DFT results

At the VASP (PBE) level, the Ba–P complex in 10-nm-thick Ga$_{19}$In$_{17}$N$_{36}$ shows a defect level above the VBM of 1.153 eV.

According to VASP (PBE+U), a 600 nm Ga$_{19}$In$_{17}$N$_{36}$ layer (doping level 1E17/cm³) containing C impurities has a defect level above the VBM of 0.7989 eV and a photovoltaic efficiency of 10.8 %.

According to HSE06 with charge correction, and PBE+U band edges corrected to HSE06, C-doped Al$_{13}$Ga$_{23}$N$_{36}$ has a defect level above the VBM of 1.235 eV and a PL emission energy of 2.34 eV.

At the HSE06 with charge correction, and PBE+U band edges corrected to HSE06 level, Ba–O in Al9Ga27N36 shows a defect level above the VBM of 1.042 eV and a PL emission energy of 2.27 eV.

According to HSE06 with charge correction, and PBE+U band edges corrected to HSE06, Sr-doped Al$_4$Ga$_{26}$In$_6$N$_{36}$ has a defect level above the VBM of 0.9356 eV.

According to VASP (PBE), a 1000 nm Ga$_{17}$In$_{19}$N$_{36}$ layer (doping level 2E17/cm³) containing Cd impurities has a defect level above the VBM of 0.2087 eV, a log10 of the trap-assisted (SRH) recombination lifetime of -4.73 s and a photovoltaic efficiency of 23.4 %.

According to VASP (PBE+U), Sb-doped Al$_{11}$Ga$_{25}$N$_{36}$ has a defect level above the VBM of 1.030 eV, a DLTS peak temp. of 617 K, a PL emission energy of 2.57 eV and a radiative electron capture coefficient of 2.64 10⁻¹³ cm³/s.

According to VASP (PBE+U), the Ca–O center in AlN has a defect level above the VBM of 0.7051 eV, a log₁₀ of the hole capture rate constant of -7.51 cm³/s and a radiative electron capture coefficient of 2.32 10⁻¹³ cm³/s.